Calculated properties

r²SCAN gives HfRuGe (space group Pnma) (-0.5% biaxial strain parallel to (100)) a distance from Ru to its farthest first-shell neighbor of 2.514 Å and a relative change in the (100) interplanar spacing of 0.414 %.
r²SCAN predicts that ScPd6As (space group P4/mmm) has a mean Bader atomic volume of scandium of 9.8 Å^3, a mean Bader atomic volume of palladium of 16.3 Å^3 and a mean Bader atomic volume of arsenic of 15.4 Å^3.
r²SCAN gives amorphous iron-cobalt-boron (51 at.% Fe, 34 at.% Co and 15 at.% B) (remark: a learned potential made the glass; this method failed its lab check) a lattice thermal conductivity at 300 K of 0.94 W m⁻¹ K⁻¹.
r2SCAN+rVV10 predicts that amorphous Sb43Se57 (remark: a learned potential made the glass; this method failed its lab check; its conductivities tend to be low) has an Allen–Feldman thermal conductivity κAF at 300 K of 0.195 W m⁻¹ K⁻¹ and a 300 K thermal diffusivity of 0.148 mm²/s.
PBEsol gives PbTiAs2O8 (space group C2/m) a cell volume per atom of 14.0 Å³ per atom.
r2SCAN+U predicts that LuFe4Cm3O12 (space group Pm) has an E_hull of 9 meV atom⁻¹, a mass density of 9.50 g/cm^3, a total magnetic moment of 7 μB per formula unit and a heat of formation with spin-orbit effects included of -2.729 eV per atom.
r2SCAN+rVV10 predicts that the 119Sn Mössbauer spectrum of K2TlSnCl5 (space group Cmc21) has a Sn isomer shift δ (vs. CaSnO3 or SnO2) of 3.93 mm/s, a ΔEQ(Sn) of 0.86 mm/s, a Vzz(Sn) of -9.97 ×10²¹ V/m² and an EFG asymmetry parameter η at the Sn site of 0.50.
r2SCAN with HSE06 band edges predicts that a vacancy on the Cd sublattice (VCd) in ordered Cd0.5Zn0.5S (space group Pmc21) (remark: further charges may be stable) has a free-to-bound emission linewidth at 300 K (electron capture in charge state -1) of 0.32 eV.
r²SCAN predicts that Hf4O (space group Fdd2) (remark: metallic, and in good metals electrons carry most of the heat) has a B/G of 1.84, a longitudinal sound velocity of 4.35 km/s, a transverse elastic wave velocity vt of 2.44 km/s, an average elastic wave velocity vm of 2.72 km/s, a Debye temperature of 307 K and a glass limit of κ_lat of 0.74 W m⁻¹ K⁻¹.
r²SCAN gives TmAlB4 (space group Pbam) a Re εr at 633 nm wavelength of -0.64 and an imaginary part of the dielectric function at 633 nm of 9.8.
r2SCAN with HSE06 band edges predicts that a vacancy on the Ti sublattice (VTi) in Pb3ZrTi2O9 (space group Cm) (Wyck. 2a, frac. coords. 0.65 0 0.17) (remark: further charges may be stable) has a zero-phonon transition energy for electron capture by the q = 0 defect of 2.53 eV, a lattice relaxation energy for electron capture by the 0 charge state of 1.20 eV, a PL band maximum ħω_max for radiative capture of a CBM electron in charge state 0 of 1.33 eV and a free-to-bound emission linewidth at 300 K (electron capture in charge state 0) of 0.85 eV.
HSE06 gives neutral antisite Pd on the La sublattice (PdLa) in LaPdIn (space group P31m) (27-atom cell, chemical potentials of the pure elements) (remark: doubtful: it includes the strain energy of another functional's geometry) a defect formation enthalpy ΔHf of 1.95 eV.
HSE06 predicts that CaBi2HfO6 (space group R3) has a clamped-ion dielectric permittivity ε(∞) of 4.74, a refractive index n of 2.18, a Δn of 0.049, an optical reflectivity at photon energies below Eg of 0.137 and a high-frequency polarizability α∞ of 19.9 Å³ per formula unit.
r²SCAN predicts that NaPb (space group I41/acd) has a number of electrons in occupied 6s states per Pb atom of 1.8, a DOS-weighted average of E − E_VBM over occupied Pb 6s states of -8.33 eV, a number of electrons in occupied 6p states per Pb atom of 2.8 and a DOS-weighted average of E − E_VBM over occupied Pb 6p states of -1.87 eV.
r2SCAN shifted to the HSE06 gap predicts that LaAuO (space group R-3m) has a zero-frequency electronic refractive index of 3.20, a clamped-ion dielectric permittivity ε(∞) of 10.2, a real refractive index (589 nm) of 3.78, a Δn (long-wavelength limit) of 0.067, a birefringence at a wavelength of 589 nm of 0.508 and a photon energy hν at the 1 per micron onset of direct absorption of 1.74 eV.
r2SCAN+rVV10 predicts that Cs5AgSb2 (space group R-3m) has a number of electrons in occupied 5p states per Sb atom of 4.7 and a DOS-weighted average of E − E_VBM over occupied Sb 5p states of -0.72 eV.
r2SCAN, harmonic gives tetragonal Na3SbS4 (space group P-421c) a top Γ-point phonon frequency ν_max with the long-range dipole-dipole (LO-TO) correction of 402 cm⁻¹.
r²SCAN predicts that Sc5MnIr6 (space group Immm) has an elastic constant C11 of 300 GPa, an elastic constant C12 of 139 GPa, an elastic constant C13 of 110 GPa, an elastic constant C22 of 271 GPa, an elastic constant C23 of 138 GPa and an elastic constant C33 of 300 GPa.
r²SCAN gives Ti4GeC2Sb (space group P-6m2) an elastic constant C11 of 259 GPa, an elastic constant C12 of 110 GPa, an elastic constant C13 of 93.7 GPa, an elastic constant C33 of 281 GPa and an elastic constant C44 of 111 GPa.
r²SCAN gives YPu3N4 (space group Cmmm) a density of states at the Fermi energy including spin-orbit interaction of 0.56 per eV per atom.
r2SCAN+rVV10 gives Ca(AsF6)2 (space group P-4m2) a magnitude of e²qQ/h at the As site of 14.5 MHz and an As NQR frequency ν_NQR (highest line) of 7.67 MHz.
r²SCAN predicts that Gd3OsO7 (space group Amm2) has a valence band effective density of states Nv at 300 K of 5.4e+20 cm⁻³, a spacing between the uppermost valence band and the next one of like spin of 0.13 eV and an energy offset to the valence-band maximum of the other spin channel of 0.03 eV.
When Tl2GeS3 (P-1) is measured, the band gap is 2.3 eV. G₀W₀@r2SCAN, with r2SCAN's spin-orbit correction gives Tl2GeS3 (space group P-1) (light: 520, lifetime: 1, gap: G0W0, bands: semilocal) a calculated band gap Eg in the photovoltaic cell of 2.64 eV.
r2SCAN with HSE06's shift predicts that non-crystalline arsenic-selenium (36 at.% As and 64 at.% Se) (remark: a learned potential made the glass; this method failed a lab check: Tauc gap, between like materials) has a calculated Tauc band gap of 1.55 eV.
r²SCAN gives YCoNi2 (space group R-3m) an enthalpy of formation of -0.23 eV per atom.
HSE06 gives a C atom occupying an As lattice site (CAs) in Ba2GeAs2 (space group P21/c) (4e (0.24, 0.6, 0.66)) a (0/-) thermodynamic transition level above the valence band edge of 0.43 eV and a (0/-) thermodynamic transition level below the conduction band edge of 0.48 eV.
r²SCAN gives Ti2Mn3Si4 (space group Cmce) a shortest Mn–Si distance of 2.28 Å and a shortest Ti–Si distance of 2.59 Å.
r2SCAN+rVV10 predicts that Cs2CdZrS4 (space group Fddd) has a number of electrons in occupied 5p states per Cs atom of 6.0, a DOS-weighted average of E − E_VBM over occupied Cs 5p states of -7.30 eV, a number of electrons in occupied 4d states per Cd atom of 10, a DOS-weighted average of E − E_VBM over occupied Cd 4d states of -7.39 eV, a number of electrons in occupied 4d states per Zr atom of 2.9 and a number of electrons in occupied 3p states per S atom of 4.9.
r²SCAN gives Sr2CaTaO6 (space group P21/c) a total spin magnetization with SOC of 1.00 μB per formula unit.
r²SCAN gives BaMg4Ag4 (space group I4/m) a mean atoms-in-molecules (AIM) charge on Ba of 1.36 e, a mean atoms-in-molecules (AIM) charge on Mg of 1.41 e and a mean atoms-in-molecules (AIM) charge on Ag of -1.75 e.
r2SCAN+rVV10 gives Fr2Pa2S5 (space group Cmce) a mean atoms-in-molecules (AIM) charge on Fr of 0.80 e, a mean atoms-in-molecules (AIM) charge on Pa of 2.17 e and a mean atoms-in-molecules (AIM) charge on S of -1.19 e.
r2SCANh gives orthorhombic Ca2Sn a cell volume per atom of 31.9 Å³ per atom.